First-principles data

Crystal & Symmetry & Method & Result \\
\hline
intermetallic Mg$_{6}$Ir$_{2}$Au & P$\bar{3}$m1 & r2SCAN meta-GGA & ΔE$_{hull}$ 59 meV atom⁻¹; crystal binding energy relative to isolated atoms 3.46 eV per atom; Fermi-level density of states 0.40 per eV per atom; Sommerfeld parameter γ from the bare DOS at E$_{F}$ 8.46 mJ/(mol K²); calculated density 7.94 g/cm^3; E$_{form}$ (SOC) -0.350 eV per atom \\
rhodium zinc arsenide Rh$_{4}$Zn$_{3}$As & P4/mmm & r2SCAN meta-GGA & ΔE$_{hull}$ 33 meV atom⁻¹; crystal binding energy relative to isolated atoms 4.11 eV per atom; Fermi-level density of states 0.25 per eV per atom; Sommerfeld parameter γ from the bare DOS at E$_{F}$ 4.80 mJ/(mol K²); calculated density 10.56 g/cm^3 \\
Ag2FeF8 & P-3m1 & r2SCAN+U & ΔE$_{hull}$ 147 meV atom⁻¹; Fermi-level density of states 0.14 per eV per atom; Sommerfeld parameter γ from the bare DOS at E$_{F}$ 3.6 mJ/(mol K²); calculated density 4.71 g/cm^3 \\
YRh4Ga2 & Pnma & r2SCAN meta-GGA & ΔE$_{hull}$ 0.0 meV atom⁻¹; crystal binding energy relative to isolated atoms 5.26 eV per atom; Fermi-level density of states 0.48 per eV per atom; Sommerfeld parameter γ from the bare DOS at E$_{F}$ 7.98 mJ/(mol K²); calculated density 9.76 g/cm^3 \\
La2Ni3Ga & Fmmm & r2SCAN meta-GGA & ΔE$_{hull}$ 76 meV atom⁻¹; crystal binding energy relative to isolated atoms 4.48 eV per atom; Fermi-level density of states 0.80 per eV per atom; Sommerfeld parameter γ from the bare DOS at E$_{F}$ 11.28 mJ/(mol K²); calculated density 7.18 g/cm^3 \\
Sb$_{3}$AsTe$_{3}$ & R$\bar{3}$m & r2SCAN+rVV10 & ΔE$_{hull}$ 22 meV atom⁻¹; crystal binding energy relative to isolated atoms 2.78 eV per atom; Fermi-level density of states 0.04 per eV per atom; Sommerfeld parameter γ from the bare DOS at E$_{F}$ 0.70 mJ/(mol K²); calculated density 6.39 g/cm^3; E$_{form}$ (SOC) -0.066 eV per atom \\
ScAuGa & P-62m & r2SCAN meta-GGA & ΔE$_{hull}$ 10 meV atom⁻¹; crystal binding energy relative to isolated atoms 4.23 eV per atom; Fermi-level density of states 0.22 per eV per atom; Sommerfeld parameter γ from the bare DOS at E$_{F}$ 1.56 mJ/(mol K²); calculated density 9.48 g/cm^3; E$_{form}$ (SOC) -0.828 eV per atom \\
intermetallic MnCo$_{3}$Al$_{4}$ & P4/mmm & r2SCAN meta-GGA & ΔE$_{hull}$ 12 meV atom⁻¹; crystal binding energy relative to isolated atoms 4.44 eV per atom; Fermi-level density of states 0.32 per eV per atom; Sommerfeld parameter γ from the bare DOS at E$_{F}$ 6.08 mJ/(mol K²); calculated density 5.94 g/cm^3 \\
intermetallic Ba$_{2}$AgIn$_{7}$ & P$\bar{4}$m2 & r2SCAN meta-GGA & ΔE$_{hull}$ 13 meV atom⁻¹; crystal binding energy relative to isolated atoms 2.85 eV per atom; Fermi-level density of states 0.31 per eV per atom; Sommerfeld parameter γ from the bare DOS at E$_{F}$ 7.2 mJ/(mol K²); calculated density 6.71 g/cm^3 \\
Hf$_{4}$C$_{2}$As & Cmcm & r2SCAN meta-GGA & ΔE$_{hull}$ 48 meV atom⁻¹; crystal binding energy relative to isolated atoms 7.22 eV per atom; Fermi-level density of states 0.25 per eV per atom; Sommerfeld parameter γ from the bare DOS at E$_{F}$ 4.13 mJ/(mol K²); calculated density 12.41 g/cm^3; E$_{form}$ (SOC) -1.006 eV per atom \\
ScNiGe2 & Immm & r2SCAN meta-GGA & ΔE$_{hull}$ 17 meV atom⁻¹; crystal binding energy relative to isolated atoms 4.73 eV per atom; Fermi-level density of states 0.39 per eV per atom; Sommerfeld parameter γ from the bare DOS at E$_{F}$ 3.68 mJ/(mol K²); calculated density 6.42 g/cm^3 \\
intermetallic Ca$_{3}$ScPd$_{4}$ & P4/mmm & r2SCAN meta-GGA & ΔE$_{hull}$ 10 meV atom⁻¹; crystal binding energy relative to isolated atoms 4.06 eV per atom; Fermi-level density of states 0.45 per eV per atom; Sommerfeld parameter γ from the bare DOS at E$_{F}$ 8.48 mJ/(mol K²); calculated density 5.96 g/cm^3 \\
intermetallic Hf$_{2}$TiPt & P4/mmm & r2SCAN meta-GGA & ΔE$_{hull}$ 78 meV atom⁻¹; crystal binding energy relative to isolated atoms 6.36 eV per atom; Fermi-level density of states 0.57 per eV per atom; Sommerfeld parameter γ from the bare DOS at E$_{F}$ 5.40 mJ/(mol K²); calculated density 13.2 g/cm^3; E$_{form}$ (SOC) -0.590 eV per atom \\
intermetallic Hf$_{6}$RhBi$_{2}$ & P$\bar{6}$2m & r2SCAN meta-GGA & ΔE$_{hull}$ 0.0 meV atom⁻¹; crystal binding energy relative to isolated atoms 5.74 eV per atom; Fermi-level density of states 0.51 per eV per atom; Sommerfeld parameter γ from the bare DOS at E$_{F}$ 10.80 mJ/(mol K²); calculated density 13.48 g/cm^3; E$_{form}$ (SOC) -0.366 eV per atom \\
strontium manganese scandium oxide Sr$_{2}$MnScO$_{6}$ & Fm$\bar{3}$m & r2SCAN+U & ΔE$_{hull}$ 22 meV atom⁻¹; Fermi-level density of states 0.26 per eV per atom; Sommerfeld parameter γ from the bare DOS at E$_{F}$ 6.1 mJ/(mol K²); calculated density 5.04 g/cm^3 \\
intermetallic Sc$_{4}$AgZn$_{5}$ & P4/mmm & r2SCAN meta-GGA & ΔE$_{hull}$ 59 meV atom⁻¹; crystal binding energy relative to isolated atoms 2.96 eV per atom; Fermi-level density of states 0.60 per eV per atom; Sommerfeld parameter γ from the bare DOS at E$_{F}$ 14.0 mJ/(mol K²); calculated density 5.73 g/cm^3 \\